First-principles data

We ran r²SCAN + spin-orbit coupling on ordered Mg0.8Hg0.2S (R3m, no. 160) and found that its intrinsic Saa(900 K) is -492 μV/K and its intrinsic Seebeck coefficient along the c axis at 900 K is -944 μV/K.

We ran HSE06 + spin-orbit coupling on In4AsP3 (Amm2) and found that its intrinsic Seebeck coefficient at 600 K is -638 μV/K and its intrinsic Seebeck coefficient at 900 K is -403 μV/K.

When Cu2MgSnTe4 (I-4, no. 82) is calculated with r²SCAN + spin-orbit coupling (remark: The undoped crystal's own electrons and holes change the coefficient by 10 μV/K or more up to 10¹⁹ per cm³ at 300 K, up to 10²⁰ at 600 K and up to 10²⁰ at 900 K, and the second set's often at heavier doping and lower temperature too. Those values, of which some even have their sign reversed, hang on the gap, and on giving electrons and holes the same relaxation time. r2SCAN usually makes a gap too narrow. HSE06 gives these bands a gap of 0.54 eV), the intrinsic Saa(300 K) is -91 μV/K, the intrinsic Saa(600 K) is -75 μV/K, the intrinsic Saa(900 K) is -64 μV/K, the intrinsic Seebeck coefficient along the c axis at room temperature is -65 μV/K, the intrinsic Seebeck coefficient along the c axis at 600 K is -23 μV/K and the intrinsic Seebeck coefficient along the c axis at 900 K is 23 μV/K.

We ran r²SCAN + spin-orbit coupling on Ta2PdSe2S4 (C2/m, no. 12) (remark: The undoped crystal's own electrons and holes change the coefficient by 10 μV/K or more up to 10²⁰ per cm³ at 300 K, up to 10²⁰ at 600 K and up to 10²¹ at 900 K, and the second set's often at heavier doping and lower temperature too. Those values, of which some even have their sign reversed, hang on the overlap, and on giving electrons and holes the same relaxation time. r2SCAN can close a real gap. HSE06 gives these bands no gap) and found that its intrinsic Seebeck coefficient at room temperature is -20 μV/K, its intrinsic Seebeck coefficient at 600 K is -21 μV/K and its intrinsic Seebeck coefficient at 900 K is -21 μV/K.

We ran HSE06 + spin-orbit coupling on LaAlTe2 (Pm, no. 6) and found that its intrinsic Seebeck coefficient at room temperature is 357 μV/K, its intrinsic Seebeck coefficient at 600 K is 162 μV/K and its intrinsic Seebeck coefficient at 900 K is 93 μV/K.

When cadmium diphosphide (I4122, no. 98) is calculated with r²SCAN + spin-orbit coupling (remark: The undoped crystal's own electrons and holes change the coefficient by 10 μV/K or more up to 10¹⁸ per cm³ at 900 K, and the second set's often at heavier doping and lower temperature too. Those values hang on the gap, and on giving electrons and holes the same relaxation time. r2SCAN usually makes a gap too narrow. HSE06 gives these bands a gap of 1.36 eV), the intrinsic Seebeck coefficient at 600 K is -232 μV/K and the intrinsic Seebeck coefficient at 900 K is -165 μV/K.

When ordered W0.75Mo0.25SeS (P-6m2, no. 187) is calculated with HSE06 + spin-orbit coupling, the intrinsic Saa(600 K) is -248 μV/K and the intrinsic Saa(900 K) is -201 μV/K.

When Hg2ZnSe3 (Cc, no. 9) is calculated with HSE06 + spin-orbit coupling, the intrinsic Seebeck coefficient at room temperature is -662 μV/K, the intrinsic Seebeck coefficient at 600 K is -323 μV/K and the intrinsic Seebeck coefficient at 900 K is -213 μV/K.

When AgInTeSe (Cc) is calculated with r²SCAN + spin-orbit coupling (remark: The undoped crystal's own electrons and holes change the coefficient by 10 μV/K or more up to 10¹⁸ per cm³ at 600 K and up to 10¹⁹ at 900 K, and the second set's often at heavier doping and lower temperature too. Those values, of which some even have their sign reversed, hang on the gap, and on giving electrons and holes the same relaxation time. r2SCAN usually makes a gap too narrow. HSE06 gives these bands a gap of 0.81 eV), the zero-doping Seebeck coefficient at room temperature in the third most conductive principal direction is -553 μV/K, the zero-doping Seebeck coefficient at 600 K in the third most conductive principal direction is -282 μV/K and the zero-doping Seebeck coefficient at 900 K in the third most conductive principal direction is -194 μV/K.

When Ba2HfTe2S2 (I4/mmm, no. 139) is calculated with HSE06 + spin-orbit coupling, the intrinsic Saa(300 K) is -550 μV/K, the intrinsic Saa(600 K) is -328 μV/K, the intrinsic Saa(900 K) is -250 μV/K, the intrinsic Seebeck coefficient along the c axis at room temperature is 1079 μV/K, the intrinsic Seebeck coefficient along the c axis at 600 K is 654 μV/K and the intrinsic Seebeck coefficient along the c axis at 900 K is 519 μV/K.

When Ba2CaGa2P4 (C2/m, no. 12) is calculated with r²SCAN + spin-orbit coupling (remark: The undoped crystal's own electrons and holes change the coefficient by 10 μV/K or more up to 10¹⁹ per cm³ at 600 K and up to 10²⁰ at 900 K, and the second set's often at heavier doping and lower temperature too. Those values, of which some even have their sign reversed, hang on the gap, and on giving electrons and holes the same relaxation time. r2SCAN usually makes a gap too narrow. HSE06 gives these bands a gap of 0.86 eV), the thermopower S (undoped, best-conducting direction, 300 K) is -535 μV/K, the thermopower S (undoped, best-conducting direction, 600 K) is -341 μV/K, the thermopower S (undoped, best-conducting direction, 900 K) is -266 μV/K, the zero-doping Seebeck coefficient at room temperature in the second most conductive principal direction is 397 μV/K, the zero-doping Seebeck coefficient at 600 K in the second most conductive principal direction is 337 μV/K and the zero-doping Seebeck coefficient at 900 K in the second most conductive principal direction is 316 μV/K.

When SrPd (Cmcm, no. 63) is calculated with r²SCAN + spin-orbit coupling (remark: The undoped crystal's own electrons and holes change the coefficient by 10 μV/K or more up to 10²¹ per cm³ at 300 K, up to 10²¹ at 600 K and up to 10²¹ at 900 K, and the second set's often at heavier doping and lower temperature too. Those values, of which some even have their sign reversed, hang on the overlap, and on giving electrons and holes the same relaxation time), the intrinsic Seebeck coefficient at room temperature is -2 μV/K, the intrinsic Seebeck coefficient at 600 K is -14 μV/K and the intrinsic Seebeck coefficient at 900 K is -19 μV/K.

We ran HSE06 + spin-orbit coupling on SbAsSe3 (P21/m, no. 11) and found that its zero-doping Seebeck coefficient at room temperature in the third most conductive principal direction is -505 μV/K, its zero-doping Seebeck coefficient at 600 K in the third most conductive principal direction is -141 μV/K and its zero-doping Seebeck coefficient at 900 K in the third most conductive principal direction is -109 μV/K.

When Bi3InS6 (Cmc21, no. 36) is calculated with r²SCAN + spin-orbit coupling (remark: The undoped crystal's own electrons and holes change the coefficient by 10 μV/K or more up to 10¹⁸ per cm³ at 900 K, and the second set's often at heavier doping and lower temperature too. Those values hang on the gap, and on giving electrons and holes the same relaxation time. r2SCAN usually makes a gap too narrow. HSE06 gives these bands a gap of 1.46 eV), the intrinsic Saa(600 K) is 309 μV/K, the intrinsic Saa(900 K) is 156 μV/K, the thermoelectric power of the undoped crystal parallel to the b axis at 600 K is -553 μV/K, the thermoelectric power of the undoped crystal parallel to the b axis at 900 K is -344 μV/K, the intrinsic Seebeck coefficient along the c axis at 600 K is -396 μV/K and the intrinsic Seebeck coefficient along the c axis at 900 K is -296 μV/K.

We ran HSE06 + spin-orbit coupling on lanthanum tritelluride (Cmcm, no. 63) and found that its intrinsic Seebeck coefficient along the c axis at 600 K is -1 μV/K.

When Cu2HgSiSe2S2 (Fmm2, no. 42) is calculated with r²SCAN + spin-orbit coupling (remark: The undoped crystal's own electrons and holes change the coefficient by 10 μV/K or more up to 10¹⁸ per cm³ at 600 K and up to 10¹⁹ at 900 K, and the second set's often at heavier doping and lower temperature too. Those values, of which some even have their sign reversed, hang on the gap, and on giving electrons and holes the same relaxation time. r2SCAN usually makes a gap too narrow. HSE06 gives these bands a gap of 1.30 eV), the intrinsic Seebeck coefficient at room temperature is -621 μV/K, the intrinsic Seebeck coefficient at 600 K is -301 μV/K and the intrinsic Seebeck coefficient at 900 K is -218 μV/K.